Calculated properties

Crystal & Symmetry & Theory & Result \\
\hline
Au2ThKGe2 & P-3m1 & DFT (PBEsol) & unit cell volume 149.3 Å³; number of formula units Z 1; volume per atom 24.89 Å³ \\
Ni3Pt2Pd3 & R3m & DFT (r2SCAN) & conventional cell volume (hexagonal axes, Z = 3) 329.8 Å³; volume per atom 13.74 Å³ \\
Tl2O3 & Ia-3 & MS2 & cell volume (80 atoms) 1195 Å³ \\
AlFeMn & P4/nmm & DFT (PBEsol) & volume of the conventional unit cell (6 atoms) 68.36 Å³ \\
PtNbGe & Pnma & DFT (r2SCAN) & unit cell volume 192.4 Å³; number of formula units Z 4 \\
La3B2N3 & P2/m & DFT (r2SCAN) & volume of the unit cell (8 atoms) 126.4 Å³ \\
Y6RuPd5 & Cmmm & DFT (r2SCAN) & unit cell volume (24 atoms) 505.7 Å³; volume per atom 21.07 Å³ \\
Zn2MgO3 & Cm & SevenNet-l3i5 (machine-learned potential) & unit cell volume 296.4 Å³; number of formula units Z 4 \\
HgMg2Se2Te & Cm & hybrid DFT (HSE06) & unit cell volume 353.8 Å³; number of atoms in the cell 12 \\
CuZrSiAs & P4/nmm & DFT (PBEsol) & cell volume (8 atoms) 126.0 Å³; volume per atom 15.76 Å³ \\
CaLiP & P63/mmc & LAK & unit-cell volume (Z = 2) 115.7 Å³; volume per atom 19.29 Å³ \\
Ge3HfO8 & P2/m & CHGNet 0.3.0+D3(BJ) (machine-learned potential) & cell volume V 123.8 Å³; number of atoms in the cell 12 \\
Sn & P63/mmc & SevenNet-0 (machine-learned potential) & cell volume V (8 atoms) 293.2 Å³ \\
Ti4HCl & P2/m & DFT (PBE) & unit cell volume 86.11 Å³; number of formula units Z 1 \\
Ta3O7F & Cmmm & r2SCANh & cell volume V 309.8 Å³; number of formula units Z 2 \\
D03 Ta3W & Fm-3m & PET-OMat-S (machine-learned potential) & unit cell volume (16 atoms) 282.4 Å³ \\
Ca6SiGeO2 & P4/mmm & hybrid DFT (HSE06) & volume of the conventional unit cell (10 atoms) 208.9 Å³; volume per atom 20.89 Å³ \\
Na2Pd3Tl & P6/mmm & DFT (r2SCAN) & volume of the conventional unit cell 130.4 Å³; number of atoms in the cell 6 \\
Al2PbO4 & Ama2 & DFT (r2SCAN) & cell volume (Z = 4) 398.4 Å³ \\
PtCo7 & Fm-3m & MEAM (force field) & cell volume V 386.9 Å³; number of atoms in the cell 32; volume per atom 12.09 Å³ \\
ZrIr2SiGe & I4mm & DFT (PBEsol) & unit-cell volume (Z = 6) 474.9 Å³; volume per atom 15.83 Å³ \\
Ca4O3F2 & C2/m & hybrid DFT (HSE06) & unit cell volume 276.5 Å³; number of formula units Z 2 \\
H3OCdCl3 & Pnma & r2SCAN+rVV10 & volume of the conventional unit cell 527.7 Å³; number of atoms in the cell 32 \\
TiZnBi2O6 & Amm2 & HSE06+D3 & cell volume V (Z = 2) 261.2 Å³; volume per atom 13.06 Å³ \\